Within HSE06, PtLiAsO5 (P-1, triclinic) is found to have a mean free path above which phonons carry half of the heat at 300 K (Boltzmann transport, HSE06) of 82.1 nm and a Γ_4ph/Γ_total of heat-carrying modes (300 K, BTE, HSE06) of 3.5 %.